DFT results

Calculations on CrH2P3O10·2H2O in No. 13 with r²SCAN+U+rVV10 yield a m*h,∥c of 3.0 m_e and a hole effective mass along [010] of 6.0 m_e.

Calculations on Sc2TiRh5Si2 in No. 127 with r²SCAN yield a CIELAB lightness L* of 75, an a* coordinate in CIELAB color space of 0.00, a CIE b* of -2 and a metric chroma C*ab of 2.

Calculations on Y2Fe2C3 in No. 12 with r²SCAN yield a Drude plasma energy ħΩ_p of 2.27 eV, a Fermi-surface rms average of vF of 2.32 ×10⁵ m/s, a bulk resistivity × electron mean free path of 24.0 ×10⁻¹⁶ Ω m², a lowest plasma frequency ωp of 1.50 eV, a largest intraband plasma frequency of 2.84 eV and a product of resistivity and electron mean free path along the most favourable axis of 15.6 ×10⁻¹⁶ Ω m².

Calculations on Rh5Cu2GaB2 in P4/mbm with r²SCAN yield a Rh–B nearest-neighbor distance of 2.11 angstrom, a Rh–Ga nearest-neighbor distance of 2.52 angstrom and a Cu–B nearest-neighbor distance of 2.55 angstrom.

With HSE, we obtain for α-Al2O3 a theoretical Eg (direct) of 8.13 eV. In experiments on it, the band gap is 8.8 eV (α (sapphire)).

Calculations on interstitial O in orthorhombic-I HfO2 with r²SCAN with HSE06 band edges yield a N_unpaired (q = +2) of 0.00, a N_unpaired (q = +1) of 1, a N_unpaired (q = 0) of 0.00 and a N_unpaired (q = -2) of 0.00.

With r²SCAN+SOC, we obtain for CdIn2SiAs4 in I-42m (remark: The undoped crystal's own electrons and holes change the coefficient by 10 μV/K or more up to 10¹⁹ per cm³ at 900 K, and the second set's often at heavier doping and lower temperature too. Those values hang on the gap, and on giving electrons and holes the same relaxation time. r2SCAN usually makes a gap too narrow. HSE06 gives these bands a gap of 0.94 eV) a ratio of electrical conductivity to relaxation time at 600 K without doping of 0.0098 ×10¹⁸ per Ω m s and a ratio of electrical conductivity to relaxation time at 900 K without doping of 0.13 ×10¹⁸ per Ω m s.

With r²SCAN, we obtain for the (120) surface of ThSn2O6 in Pca21 a γ_surf of 1.46 J m-2.